First-principles data

Task: estimate the r2SCAN+rVV10 result for the zinc indium telluride ZnIn$_2$Te$_4$ (space group I-4) (at T = 600 K).
Answer: third-order anharmonic force in classically sampled thermal configurations as a percent of the harmonic force 28, four-phonon share of heat-carrying phonon scattering in per cent 17 and off-diagonal contribution to lattice thermal conductivity in percent 5

Task: estimate the r2SCAN result for the lutetium silver selenide LuAgSe$_2$ (space group P2$_1$2$_1$2$_1$) (at T = 300 K).
Answer: lattice contribution to the thermal conductivity 0.84 W/mK, k$_L$ (no isotope scattering) 0.84 W/mK, phonon thermal conductivity κ$_{ph}$ in grains of size 100 nm 0.65 W/mK, lattice contribution to the thermal diffusivity 0.50 mm²/s, isochoric heat capacity per unit volume 1.68 MJ/(m³ K) and heat-capacity-weighted anharmonic phonon linewidth as a percentage of frequency 5.8

Task: estimate the r2SCAN + spin-orbit coupling result for conduction electrons in BaInBF$_6$ (space group P1).
Answer: maximum S²σ/τ at 300 K 3.8 ×10¹⁰ W/(m K² s), maximum S²σ/τ at 600 K 12 ×10¹⁰ W/(m K² s) and maximum S²σ/τ at 900 K 21 ×10¹⁰ W/(m K² s)

Q: What does r2SCAN give for La replacing Hf neighboring an interstitial H atom in HfSiO$_4$ (space group I4$_1$/amd)?
A: The metastable charge-state transition level (0/-) referenced to the VBM is 5.38 eV and the metastable charge-state transition level (-/2-) referenced to the VBM is 2.87 eV.